Calculated properties

r²SCAN gives tetragonal SmNiSb2 in P4/nmm a 5p orbital population per Sb atom (occupied states) of 3.5 and an occupied Sb 5p band center relative to the Fermi level of -3.24 eV.
r²SCAN gives Mg2CoRhAs2 in Ibam a 3d orbital population per Co atom (occupied states) of 7.9, an occupied Co 3d band center relative to the Fermi level of -2.11 eV, a 4d orbital population per Rh atom (occupied states) of 8.5, an occupied Rh 4d band center relative to the Fermi level of -2.84 eV, a 4s orbital population per As atom (occupied states) of 1.7 and an occupied As 4s band center relative to the Fermi level of -11.99 eV.
r2SCAN+rVV10 gives Hg2UF6 in P-31m a 5d orbital population per Hg atom (occupied states) of 10, an occupied Hg 5d band center relative to the Fermi level of -5.90 eV, a 6d orbital population per U atom (occupied states) of 1.3, an occupied U 6d band center relative to the Fermi level of -5.36 eV, a 5f orbital population per U atom (occupied states) of 2.4 and an occupied U 5f band center relative to the Fermi level of -2.59 eV.
r²SCAN gives tetragonal CaPd2SnSb in P4/nmm a 5s orbital population per Sb atom (occupied states) of 1.6, an occupied Sb 5s band center relative to the Fermi level of -9.93 eV, a 5p orbital population per Sb atom (occupied states) of 3.8 and an occupied Sb 5p band center relative to the Fermi level of -3.33 eV.
r²SCAN predicts that Ag3TcBr2F6 in C2/m has a 4d orbital population per Ag atom (occupied states) of 9.8, an occupied Ag 4d band center relative to the Fermi level of -2.18 eV, a 4d orbital population per Tc atom (occupied states) of 4.4, an occupied Tc 4d band center relative to the Fermi level of -4.04 eV, a 4p orbital population per Br atom (occupied states) of 5.4 and an occupied Br 4p band center relative to the Fermi level of -2.54 eV.
r²SCAN gives orthorhombic VGaAl in Cmmm a 3p orbital population per Al atom (occupied states) of 2.1 and an occupied Al 3p band center relative to the Fermi level of -3.51 eV.
r²SCAN predicts that Ho4PdGa12 in Im-3m has a 4p orbital population per Ga atom (occupied states) of 2.0 and an occupied Ga 4p band center relative to the Fermi level of -3.54 eV.
r2SCAN+U predicts that orthorhombic RaNiCm2O5 in Immm has a 2p orbital population per O atom (occupied states) of 5.0 and a centroid of the occupied O 2p PDOS (E_VBM = 0) of -2.56 eV.